Compound  Space group  Case  Method  Defect's donor level, below the conduction-band bottom [eV]  Defect's deepest level, from the nearer band edge [eV]  Formation energy of interstitial H⁺ at the valence-band top, from H2 gas [eV]
Ga4 O8 Ti1  C2/m  H_i defect  r2SCAN, against HSE06's band edges  0.78  0.78  -2.52